First-principles data

Cu$_{7}$BiK$_{40}$O$_{16}$Se$_{8}$ (Imm2) was studied in HSEsol, where its unit cell volume equals 3843 Å³ and its number of atoms in the cell equals 144.